Computed values

layer of silicon 20 nm thick, doped with 1×10²⁰ cm⁻³ arsenic on a substrate with 1×10¹⁸ cm⁻³ boron and annealed at 1000 °C for 20 s / r²SCAN solubility by mass action in a pair-diffusion simulation / active dopant conc. (surface) 7.40 10¹⁹ cm⁻³
junction formed from 60 nm of Si containing 4×10²⁰ P atoms/cm³ over 5×10¹⁸ B atoms/cm³ by a drive-in of 0.001 s at 1250 °C with the interstitial density multiplied by 0.8 / r²SCAN solubility by mass action in a pair-diffusion simulation / active dopant conc. (surface) 30.5 10¹⁹ cm⁻³
layer of silicon 40 nm thick, doped with 4.6×10²⁰ cm⁻³ phosphorus on a substrate with 1×10¹⁸ cm⁻³ indium and annealed at 1160 °C for 0.0013 s / r²SCAN solubility by mass action in a pair-diffusion simulation / active dopant conc. (surface) 25.5 10¹⁹ cm⁻³